DFT results

W2InGaO8 (space group Imm2) was studied in GGA-PBEsol, where its volume of the unit cell equals 272.0 Å³ and its number of formula units Z equals 2. Fr1 Te2 Y1 (space group P63/mmc, no. 194) was studied in HSE, where its unit-cell volume (Z = 2) equals 322.9 Å³ and its volume per atom equals 40.36 Å³.